HSE06@PBE gives wurtzite MgO (P63mc) a calculated band gap of 5.06 eV. In the lab, MgO (Fm-3m) shows a band gap of 7.7 eV (direct, optical).

rev-vdW-DF2 gives the (001) surface plane of CoNi (Fd3̄m, #227) (6.9 Å film) a calculated band gap of 0.00 eV.